When Nb2IrGa3 (P63/mmc) is calculated with r2SCAN, the orbital-resolved DOS at EF for Nb 4d (eV⁻¹ per Nb atom) is 0.72, the orbital-resolved DOS at EF for Ir 5d (eV⁻¹ per Ir atom) is 0.55, the orbital-resolved DOS at EF for Ga 4s (eV⁻¹ per Ga atom) is 0.008 and the orbital-resolved DOS at EF for Ga 4p (eV⁻¹ per Ga atom) is 0.10.
We ran r2SCAN on YIrAs (P-62m) and found that its orbital-resolved DOS at EF for Y 4d (eV⁻¹ per Y atom) is 0.41, its orbital-resolved DOS at EF for Ir 5d (eV⁻¹ per Ir atom) is 0.44, its orbital-resolved DOS at EF for As 4s (eV⁻¹ per As atom) is 0.029 and its orbital-resolved DOS at EF for As 4p (eV⁻¹ per As atom) is 0.17.